DFT results

Within r²SCAN, tetragonal GaAgAu2 [#115] is found to have a total magnetic moment per atom of 0.00 μ_B/atom.
double perovskite MnNiEu2O6 was studied in r²SCAN+U, where its calculated VBM–CBM gap equals 0.17 eV.
Within r²SCAN+D3(BJ), Zr2PtS4Se2 [P3m1] is found to have an E_f of -1.35 eV per atom.
Within r²SCAN, skutterudite Fe4LaAs12 (wavelength: 5000, thickness: 10) is found to have a lowest of the three principal plasma energies of 1.18 eV, a second-highest principal plasma energy divided by the highest of 1, a power reflection coefficient at 5000 nm of 57 %, a LSPR quality factor −ε′/ε″ (λ = 5000 nm) of 0.00, a CIELAB lightness of 77 and an a* (redness/greenness) of 1.
cubic germanium telluride (100) with an orthorhombic antimony selenide (100) overlayer was studied in r²SCAN+rVV10 with HSE06 band edges, where its ΔEv (Sb2Se3 relative to GeTe) equals -1.24 eV and its ΔEc (Sb2Se3 relative to GeTe) equals -0.183 eV.
Free carriers (electrons) in beta-molybdenum(VI) oxide [#14] was studied in r²SCAN + spin-orbit coupling, where its absolute Seebeck coefficient S(T = 900 K) at doping level N = 1e+18 cm⁻³ equals -734 μV K⁻¹, its absolute Seebeck coefficient S(T = 900 K) at doping level N = 1e+19 cm⁻³ equals -536 μV K⁻¹, its absolute Seebeck coefficient S(T = 900 K) at doping level N = 1e+20 cm⁻³ equals -338 μV K⁻¹ and its absolute Seebeck coefficient S(T = 900 K) at doping level N = 1e+21 cm⁻³ equals -144 μV K⁻¹.
tetragonal C7H4CuNS2 [#82] was studied in HSE06, where its calculated VBM–CBM gap equals 3.26 eV.
Within r²SCAN, monoclinic ordered In0.25Al0.5Ga0.25As0.5Sb0.5 [#6] (ε_biax = +1.5% in the (010) plane, all other strains zero) is found to have a mean nearest-neighbour (NN) spacing of 2.562 Å, a shortest As–X distance (X in the first shell) of 2.462 Å and a distance from As to its farthest first-shell neighbor of 2.648 Å.
rhombohedral ordered Cd0.25Zn0.75Se0.75Te0.25 [#160] was studied in PBEsol, where its E_f equals -0.55 eV per atom.
Within MACE-MPA-0 (machine-learned potential), KAgZn3O4 [Cm] is found to have a frequency of the lowest Γ-point optical mode (negative values denote imaginary frequencies) of 39.89 cm^-1.
rhombohedral GaRu8Fe4Si3 [#166] was studied in r²SCAN, where its bulk elastic modulus equals 260 GPa.
Ag_i in a-Si40N40O20 was studied in HSE06 (remark: this method missed its lab check in oxides; a learned potential made the glass; only 3 of 6 sites gave a value), where its σ of the vertical level E − EV over sites, q = +1 → 0 equals 0.34 eV.
Within r²SCAN, the (001) surface plane of monoclinic Al3Ga2O8 [#12] (outermost layer Al, subsurface Ga) is found to have a work function of 5.14 eV.
Within r²SCAN, MnPdGe [P-62m] is found to have an E_f of -0.40 eV per atom.
Within r²SCAN shifted to the HSE06 gap, Rb2ZnO2 [Ibam] is found to have a static index of refraction (electronic only) of 1.77, an optical dielectric constant of 3.13, an index of refraction at 589 nm of 1.81, an optical birefringence (λ → ∞) of 0.051, a birefringence at 589 nm of 0.055 and an Abbe coefficient of 26.
Free carriers (electrons) in tetragonal CdCuAgGeSe4 [#82] was studied in HSE06 + spin-orbit coupling, where its (PF/τ)_max (300 K) equals 1.2 ×10¹⁰ W/(m K² s), its (PF/τ)_max (600 K) equals 3.2 ×10¹⁰ W/(m K² s) and its (PF/τ)_max (900 K) equals 8.4 ×10¹⁰ W/(m K² s).
hexagonal InKO2 [#194] was studied in r²SCAN+D4, where its conduction-band effective mass equals 0.33 mₑ.
Within r²SCAN, LiCd2GaSe3S [P1] is found to have a direction-averaged hole mass mh (harmonic mean) of 0.484 mₑ and a ΔE relative to the Cm ordered structure (67% unlike pairs) of 22.39 meV atom⁻¹.
amorphous 25Al2O3–37.5HfO2–37.5SiO2 (mol%) was studied in r²SCAN+rVV10 (remark: a learned potential made the glass; this method failed its lab check; its conductivities tend to be low), where its thermal conductivity at 100 K from Allen-Feldman theory equals 0.359 W m-1 K-1, its thermal conductivity at 150 K from Allen-Feldman theory equals 0.515 W m-1 K-1, its thermal conductivity at 200 K from Allen-Feldman theory equals 0.634 W m-1 K-1, its thermal conductivity at 250 K from Allen-Feldman theory equals 0.723 W m-1 K-1, its thermal conductivity at 400 K from Allen-Feldman theory equals 0.880 W m-1 K-1 and its thermal conductivity at 500 K from Allen-Feldman theory equals 0.933 W m-1 K-1.
Within r²SCAN, YO2 [P-1] (at 300 K) is found to have an a-axis κph within one 100 nm crystallite of 4.9 W m-1 K-1, a phonon thermal conductivity in the b direction inside one 100 nm grain of 3.5 W m-1 K-1 and a lattice contribution to the thermal conductivity along c within one grain of size 100 nm of 3.6 W m-1 K-1.
Within r²SCAN, CaRu2Si2 [I4/mmm] is found to have an E_f of -0.79 eV per atom.
Within r²SCAN+rVV10 with HSE06 band edges, F-43m AlP(110) on Pmc21 AlInN2(100) [wurtzite (11-20)] is found to have a ΔEv (AlP relative to AlInN2) of 0.965 eV and a ΔEc (AlP relative to AlInN2) of 0.715 eV.
monoclinic Sn2Pt [#14] was studied in r²SCAN, where its ρλ along the worst axis equals 20.7 ×10⁻¹⁶ Ω m².
tetragonal Sn3GaIr4Sr2 [#115] was studied in r²SCAN, where its 5d orbital population per Ir atom (occupied states) equals 8.3, its centroid of the occupied Ir 5d PDOS (EF = 0) equals -2.50 eV, its 4s orbital population per Ga atom (occupied states) equals 1.3, its centroid of the occupied Ga 4s PDOS (EF = 0) equals -6.56 eV, its 4p orbital population per Ga atom (occupied states) equals 2.1 and its centroid of the occupied Ga 4p PDOS (EF = 0) equals -3.47 eV.